Calculated properties

Task: estimate the r²SCAN result for CaMg5S6 [No. 12] (evaluated at temperature T = 300 K).
Answer: lattice component of thermal conductivity (κl) 6.4 W/(m·K), phonon thermal conductivity of the isotopically pure crystal 6.5 W/(m·K), lattice thermal conductivity including grain-boundary scattering (100 nm grains) 4.6 W/(m·K), phonon thermal diffusivity 3.2 mm²/s, isochoric heat capacity per unit volume 2.02 MJ/(m³ K) and anharmonic phonon line width in % of frequency (heat-capacity-weighted average) 1.8

Q: What does r²SCAN give for a 2D slab of Cl2Cu (in-plane uniaxial ε = -2.4%, ⊥ shortest lattice translation)?
A: The ionization potential is 7.12 eV.

Q: What does r²SCAN+rVV10 give for a FePd(001) (P4/mmm)/Si(100) (Fd-3m) stack?
A: The smallest cross-interface atomic separation is 2.39 Å and the interface dipole is -0.58 eV.

Task: estimate the Boltzmann equation in the hybrid HSE06 result for Gd3YO6 [R-3] (temperature: 300) (remark: without scattering by spins).
Answer: mean phonon thermal conductivity at 300 K from Boltzmann transport with the HSE06 hybrid functional 9.58 W/(m·K), smallest eigenvalue of κ_lat (HSE06, phonon BTE, T = 300 K) 9.02 W/(m·K) and lattice thermal conductivity anisotropy ratio κ_max/κ_min at 300 K (BTE, HSE06) 1.09

Q: What does r²SCAN give for Be2CsHO8P2 [No. 2]?
A: The convex hull distance ΔE_hull is 0.0 meV/atom, the atomization energy per atom is 5.39 eV atom⁻¹ and the crystallographic density Dx is 3.32 g/cc.

Q: What does r²SCAN give for In7RhGeO8 [F-43m]?
A: The elastic constant C11 is 235 GPa, the elastic constant C12 is 76.6 GPa and the elastic constant C44 is 38.6 GPa.

Q: What does r²SCAN + spin-orbit coupling give for AlCuHg2Te4 [No. 31] (remark: The undoped crystal's own electrons and holes change the coefficient by 10 μV/K or more up to 10¹⁸ per cm³ at 600 K and up to 10¹⁹ at 900 K, and the second set's often at heavier doping and lower temperature too. Those values, of which some even have their sign reversed, hang on the gap, and on giving electrons and holes the same relaxation time. r2SCAN usually makes a gap too narrow. HSE06 gives these bands a gap of 0.80 eV)?
A: The σcc/τ at zero doping and T = 600 K is 0.083 ×10¹⁸ per Ω m s and the σcc/τ at zero doping and T = 900 K is 0.45 ×10¹⁸ per Ω m s.

Q: What does HSE06 + spin-orbit coupling give for holes in Ba2SrO3 [Fddd]?
A: The Seebeck coefficient S at T = 900 K and doping concentration 1e+18 cm⁻³ is 813 μV/K, the Seebeck coefficient S at T = 900 K and doping concentration 1e+19 cm⁻³ is 614 μV/K, the Seebeck coefficient S at T = 900 K and doping concentration 1e+20 cm⁻³ is 416 μV/K and the Seebeck coefficient S at T = 900 K and doping concentration 1e+21 cm⁻³ is 218 μV/K.

Q: What does r²SCAN+rVV10 shifted to the HSE06 gap give for BaCaZnSe3 [Cmcm]?
A: The static index of refraction (electronic only) is 2.35, the high-frequency dielectric constant ε∞ is 5.52, the index of refraction at 589 nm is 2.48, the static electronic birefringence is 0.021, the optical anisotropy Δn (589 nm) is 0.026 and the Abbe number Vd is 13.

Q: What does r²SCAN give for F8Hg2Na3 [No. 12]?
A: The ρ × λ (worst axis) is 498 ×10⁻¹⁶ Ω m² and the spin polarization P of the electric current is -100 %.

Task: estimate the PBEsol result for CaLa3Rh2Si2 [P1].
Answer: density of states N(E) averaged over approximately EF ± 0.4 eV 0.741 states/eV per atom

Q: What does HSEsol give for Cs7I24Pd4Tl [No. 121]?
A: The calculated energy gap is 1.37 eV.